We ran r2SCAN+rVV10 on MgHgS2 [P-4m2] and found that its unit-cell volume (4 atoms) is 95.48 Å³.
We ran DFT (r2SCAN) on NdBO3 [P-1] and found that its conventional cell volume is 244.4 Å³ and its number of atoms in the cell is 20.
When double perovskite Ca2O6ScTa is calculated with DFT (r2SCAN), the volume of the unit cell (Z = 2) is 243.8 Å³.
We ran DFT (PBEsol) on B2 MgY [Pm-3m] and found that its unit cell volume (Z = 1) is 52.92 Å³.
We ran DFT (r2SCAN) on GeSiTi [Cmcm] and found that its unit cell volume (12 atoms) is 182.9 Å³.
When LiNO3 [P6122] is calculated with DFT (r2SCAN), the cell volume (30 atoms) is 514.5 Å³ and the volume per atom is 17.15 Å³.
We ran r2SCAN+rVV10 on VAg2As2 [C2/m] and found that its cell volume is 2627 Å³, its number of atoms in the cell is 160 and its volume per atom is 16.42 Å³.
We ran hybrid DFT (HSE06) on C4HfSi3 [P-4m2] and found that its conventional cell volume (8 atoms) is 92.57 Å³.
We ran DFT (PBEsol) on Mo4Pd4V7W [I4mm] and found that its cell volume is 452.3 Å³ and its number of formula units Z is 2.
When C24H12I4N2 [P-1] is calculated with r2SCAN+rVV10, the unit-cell volume (42 atoms) is 582.5 Å³.
We ran PET-OMAD-S+D3(BJ) (machine-learned potential) on Sb2Se3 [C2/m] and found that its cell volume is 485.1 Å³, its number of atoms in the cell is 20 and its volume per atom is 24.26 Å³.
When BeHg3STe3 [R3m] is calculated with PET-OMAD-S (machine-learned potential), the conventional cell volume (hexagonal axes, 24 atoms) is 684.3 Å³.
We ran HSE12 on kotulskite (PdTe) and found that its unit cell volume (Z = 2) is 84.97 Å³.
We ran hybrid DFT (HSE06) on MoNb10 [C2/m] and found that its unit cell volume is 386.8 Å³ and its number of atoms in the cell is 22.
We ran DFT-LDA on Sc2GaAlO6 [P-6m2] and found that its unit cell volume is 103.6 Å³ and its number of atoms in the cell is 10.
We ran DFT (r2SCAN) on Pt2Si2Sn [P63/mmc] and found that its volume of the conventional unit cell (Z = 2) is 176.3 Å³.